Calculated properties

CuMn7(PO4)12 (P1) / r²SCAN+U / spin polarization ratio at the Fermi level 98 %